Calculated properties

AlGe2Bi in I-42d / r2SCAN+rVV10 / G: 31 GPa / tensile modulus: 79 GPa
NiGaSb in No. 166 / r²SCAN / G: 30 GPa / tensile modulus: 81 GPa
Zr$_3$Cu$_3$Sn$_3$H$_2$ in No. 189 / r²SCAN / G: 66 GPa / tensile modulus: 168 GPa
CuUO4 in P21/c / r²SCAN / G: 46.2 GPa / tensile modulus: 123 GPa / Poisson's ratio ν: 0.33 / D$_{calc}$: 7.72 g/cm^3 / bulk modulus: 118 GPa / universal anisotropy index A^U: 2.7